## tetragonal rubidium manganese bromide (Rb2MnBr4) (space group I4/mmm, tetragonal)
r²SCAN+U+rVV10 results
elastic constant (C11): 40.3 GPa
elastic constant (C12): 8.7 GPa
elastic constant (C13): 12.6 GPa
elastic constant (C33): 40.8 GPa
elastic constant (C44): 4.4 GPa
elastic constant (C66): 10.7 GPa

## Eu2SeTe (space group Pmmn)
PET-OMat-S (machine-learned potential) results
lowest optical phonon at the zone centre (negative if imaginary): 49.72 cm⁻¹

## trigonal titanium vanadium nitride (TiVN) (space group P31m, trigonal)
r2SCAN results
shear modulus: 134 GPa
Young's modulus: 342 GPa

## monoclinic RbCdIrBr4Cl2 (space group C2, monoclinic), +3.6% (100) biaxial strain
r2SCAN results
volume: 33.9 Å³/atom